compound & symmetry & case & method & remark & result \\
\hline
hexagonal Co3H & P6_3/mmc & - & r2SCAN meta-GGA & - & theoretical density 8.74 g/cm3; cohesive energy per atom 4.08 eV atom⁻¹; Fermi-level density of states 0.56 per eV per atom \\
triclinic Ca4TiN4 & P-1 & Li_Ca, Wyckoff position 2i (0.26, 0.77, 0.52) & HSE06 hybrid DFT & further charges may be stable & charge-state transition level (−/+) referenced to the VBM 0.43 eV; charge-state transition level (−/+) under the CBM 2.05 eV \\